Task: estimate the r2SCAN+SOC result for MgZnSnSe4 in I-4.
Answer: intrinsic a-axis thermopower at 900 K -577 uV/K and thermopower S (undoped, c direction, 900 K) -499 uV/K

Task: estimate the r2SCAN+rVV10 with HSE06 band edges result for a Rb vacancy in dirubidium disulfide in P-62m (site 3g at 0.64 0 0.5) (remark: further charges may be stable).
Answer: emission FWHM at 300 K for electron capture in charge state 0 0.44 eV

Q: What does r²SCAN give for BeInAlS4 in I-4?
A: The average QTAIM charge of Be is 1.68 e, the average QTAIM charge of In is 1.37 e, the average QTAIM charge of Al is 2.34 e and the average QTAIM charge of S is -1.35 e.

Q: What does r2SCAN+rVV10 give for CuMo6Se6 in C2/m?
A: The real part ε1 of the complex permittivity for 633 nm light is 18 and the imaginary part of the dielectric constant at a wavelength of 633 nm is 8.8.

Q: What does r²SCAN give for Sc6Sn2O in P-3m1?
A: The ratio of absorption cross-section to particle volume for a small sphere suspended in water at wavelengths of 400 to 700 nm is 16 μm²/μm³ and the ratio of absorption cross-section to particle volume for a small sphere suspended in water at wavelengths of 700 to 1350 nm is 7.0 μm²/μm³.

Q: What does r2SCAN+rVV10 give for Mg3Te2Se in Cc?
A: The mean Bader basin volume V_Bader of Mg is 7.3 Å³, the mean Bader basin volume V_Bader of Te is 57.3 Å³ and the mean Bader basin volume V_Bader of Se is 47.8 Å³.

Q: What does r²SCAN give for InGa2CrSe6 in C2/c?
A: The E above hull is 83 meV per atom, the atomisation energy per atom is 3.34 eV/atom and the crystal density is 5.45 g/cc.

Q: What does r2SCAN+rVV10 give for Ga2SbAs in I-42d?
A: The magnetic moment per atom is 0.00 μB/atom.

Task: estimate the r2SCAN with HSE06 band edges result for K replacing Ba in BaIn2O4 in P21/c (site 4e at 0.08 0.24 0.44).
Answer: emission FWHM at 300 K for electron capture in charge state 0 0.58 eV

Task: estimate the r²SCAN result for rock-salt neodymium monosulfide.
Answer: density of electronic states at εF 0.45 per eV per atom

Q: What does r²SCAN give for Nd3UO6Cl3 in P63/m (at 600 K)?
A: The κL,a is 0.77 W/mK, the κL along b is 0.77 W/mK and the lattice thermal conductivity κl in the c direction is 1.6 W/mK.

Task: estimate the r²SCAN result for Y6PtAu5 in Immm.
Answer: density of electronic states at εF 0.55 per eV per atom

Q: What does HSE give for defect chalcopyrite zinc aluminum telluride?
A: The calculated bandgap energy is 2.51 eV.

Task: estimate the r²SCAN result for Ca2MnCrN4 in Pmmn (remark: has imaginary modes; may be too low, without LO-TO splitting).
Answer: maximum phonon frequency 861 1/cm

Task: estimate the r2SCAN+rVV10 result for melt-quenched amorphous Te-Si-In (21 at.% Si and 11 at.% In, balance Te) (remark: a learned potential made the glass).
Answer: clamped-ion relative permittivity 9.78 and static permittivity εs 15.9

Q: What does PET-OMat-S (machine-learned potential) give for TaNbSi2C4 in P3m1 (-1.5% biaxial strain in the (10-10) plane)?
A: The lowest optical-branch frequency at the BZ center (negative for an imaginary mode) is 51.59 1/cm.